| Crystal | Symmetry | Functional | Result |
|---|---|---|---|
| TaVRe2 | Fm-3m | r2SCAN | unit cell volume 241.0 Å³; number of atoms in the cell 16; volume per atom 15.06 Å³ |
| AcTh2Ru3 | Pmmn | r2SCAN | unit cell volume 559.0 Å³; number of atoms in the cell 24 |
| BaCoN | Pnma | r2SCAN | volume of the conventional unit cell (60 atoms) 1242 Å³ |
| TiBCl | P-3m1 | PBEsol | cell volume (6 atoms) 84.18 Å³; volume per atom 14.03 Å³ |
| CuP2 | P2_1/c | PET-MAD-S 1.6 (machine-learned potential) | unit cell volume 191.6 Å³; number of atoms in the cell 12; volume per atom 15.96 Å³ |
| L10 PdZn | P4/mmm | PET-OMAD-S (machine-learned potential) | unit-cell volume 27.41 Å³; number of formula units Z 1 |
| MgCd2BeS4 | I-4 | HSE06 | unit cell volume 342.7 Å³; number of atoms in the cell 16 |
| V3Re5 | P4/mmm | PET-OMat-S (machine-learned potential) | unit-cell volume 114.5 Å³; number of formula units Z 1; volume per atom 14.31 Å³ |
| MgSn2ZnTe4 | P2/m | PBEsol | conventional cell volume 220.7 Å³; number of atoms in the cell 8 |
| Cu3Sb2 | Pnma | PBEsol | cell volume V (Z = 4) 347.2 Å³ |
| Ra2EuBiO6 | C2/m | r2SCAN | unit cell volume (20 atoms) 336.0 Å³; volume per atom 16.80 Å³ |
| Ga6IrTeSe | P-62c | MACE-MPA-0 (machine-learned potential) | cell volume 361.2 Å³; number of formula units Z 2 |
| MgCd2Sn2Te5 | I-4m2 | vdW-DF3-opt2 | conventional cell volume 767.3 Å³; number of atoms in the cell 20 |
| Sr7HgO8 | Fm-3m | r2SCAN | volume of the conventional unit cell 1075 Å³; number of atoms in the cell 64 |
| CoAg | R-3m | EAM (force field) | conventional cell volume (hexagonal axes, Z = 3) 85.78 Å³ |
| BiCdO2Br | P2_1/m | r2SCAN+D4 | unit cell volume 199.0 Å³; number of atoms in the cell 10 |